Calculated properties

r2SCAN+rVV10 run on AgScS2 in P-3m1 finished: total moment μ_tot = 0.00 μB per formula unit
DFT (PBEsol) run on CuFeSb in P4/nmm finished: total magnetic moment = 2.20 μB/formula unit
DFT (r2SCAN) run on CoBeSi in P4/nmm finished: magnetic moment = 0.00 μB per formula unit
r2SCAN+D4 run on NO2 in Cm finished: magnetic moment per formula unit = 0.00 μB
r2SCAN+U run on SrSmCoO4 in I4mm (remark: 4f moments left out) finished: magnetic moment = 0.00 μB/formula unit
DFT (r2SCAN) run on BiCr2O5 in P21/c finished: total spin moment = 0.00 μB/formula unit
DFT (r2SCAN) run on orthorhombic LaFeO3 in Pnma finished: total magnetic moment = 0.00 μB/formula unit
DFT (r2SCAN) run on Mg4V2O9 in P-3c1 finished: magnetic moment = 0.00 μB/formula unit